Computed values

At the PBEsol level, CsLaCdSe3 [Cmcm] shows a bulk elastic modulus of 21 GPa. At the r2SCAN+rVV10 level, BaSn6Bi2 [C2/m, monoclinic] shows a bulk elastic modulus of 34 GPa. At the r²SCAN level, Mn4NiBi4 [P-1, triclinic] shows a bulk elastic modulus of 45 GPa. At the PBEsol level, Y3PtGa3Si2 [P-62m, hexagonal] shows a bulk elastic modulus of 98 GPa. According to r2SCAN+U, Ba2Mn2F11 [P32, trigonal] has a bulk elastic modulus of 40 GPa. At the r²SCAN level, SmNiSi2 [Cmcm, orthorhombic] shows a bulk elastic modulus of 127 GPa. According to r2SCAN+U, BeTi2B2O8 [I-42m, tetragonal] has a bulk elastic modulus of 237 GPa. At the r²SCAN level, Hf2InN [R3m, rhombohedral] shows a bulk elastic modulus of 154 GPa. At the r2SCAN+rVV10 level, MgBeSn2As4 [I-42m] shows a bulk elastic modulus of 63 GPa. At the r²SCAN level, Ta4ZnGa [P4/mcc, tetragonal] shows a bulk elastic modulus of 202 GPa. At the r2SCAN+rVV10 level, PdSiSe3 [C2/m] shows a bulk elastic modulus of 26 GPa. According to PET-MAD-S 1.6 (machine-learned potential), Mg2AuN [R3m, rhombohedral] has a bulk elastic modulus of 89 GPa. In experiments on GaS (P63/mmc), the bulk modulus is 37 GPa. At the r2SCAN+D3(BJ) level, GaS [C2/m] shows a bulk elastic modulus of 40 GPa. According to r²SCAN, TiCr3Ge2C2 [P3m1, trigonal] has a bulk elastic modulus of 104 GPa. At the MACE-MPA-0 (machine-learned potential) level, V2CSi [Pmn21, orthorhombic] shows a bulk elastic modulus of 172 GPa. At the PBEsol level, TaGaSb [P4/nmm, tetragonal] shows a bulk elastic modulus of 138 GPa. According to r2SCAN+rVV10, CaCuBi [P63/mmc, hexagonal] has a bulk elastic modulus of 53 GPa. According to r²SCAN, Y4CoB14 [P4/mnc] has a bulk elastic modulus of 190 GPa. According to r2SCAN+rVV10, Ge2Sb2Se5 [P-3m1, trigonal] has a bulk elastic modulus of 41 GPa. According to r²SCAN, CsCl-type HfCo has a bulk elastic modulus of 151 GPa. According to r²SCAN, Ta5GaSi2 [I4/mcm, tetragonal] has a bulk elastic modulus of 220 GPa. According to r²SCAN, La4InGe3 [Pmm2, orthorhombic] has a bulk elastic modulus of 62 GPa. According to r²SCAN, YOsH5 [Cmcm, orthorhombic] has a bulk elastic modulus of 93 GPa. At the r2SCAN+rVV10 level, GaSiTe [R-3m, rhombohedral] shows a bulk elastic modulus of 35 GPa.